Simulation summary

When monoclinic W2TiScC3 (Cm, #8) is calculated with r2SCAN, the states at the Fermi level is 0.38 per eV per atom.
We ran r2SCAN on monoclinic Au6MgY (C2/m, #12) and found that its states at the Fermi level is 0.33 per eV per atom.
When tetragonal Hf3Sb (I-4, #82) is calculated with r2SCAN, the states at the Fermi level is 0.55 per eV per atom.
We ran r2SCAN on NiPt (Pmc21) and found that its states at the Fermi level is 0.99 per eV per atom.